crystal; symmetry; theory; remark; result
amorphous Hf54Y24Al11Ti11 oxide; -; r2SCAN+rVV10; a learned potential made the glass; density 7.30 g/cm³
B2Fe3Hf; P6/mmm, no. 191; r²SCAN; -; "width of hyperbolic range 0.00 eV; mean interband ε2 from 800 to 2500 nm 32"
HfMgN2; I41/amd, no. 141; optB88-vdW; -; volume 11.4 Å³/atom
KLuO2; R-3m, no. 166; DD-r2SCANH; -; "calculated widest gap near the Fermi level 6.939 eV; calculated gap between filled and empty levels 6.939 eV"
Hf3Mo2C3N2; I4/mmm; N12; -; energy of formation -0.85 eV/atom
MoNbO6Pa; P-31c, no. 163; r2SCAN+U; -; "field gradient Vzz (Nb) 6.92 ×10²¹ V/m²; field gradient's asymmetry (Nb) 0.44; quadrupole coupling size (Nb) 53.5 MHz; highest NQR line (Nb) 8.78 MHz; field gradient Vzz (Mo) -3.62 ×10²¹ V/m²; field gradient's asymmetry (Mo) 0.60"
V5Zr; Cmmm, no. 65; GGA-PBEsol; without LO-TO splitting; top optical phonon 265 cm-1
BeCl4Cu2; I-42m, no. 121; r²SCAN; without LO-TO splitting; top optical phonon 528 cm-1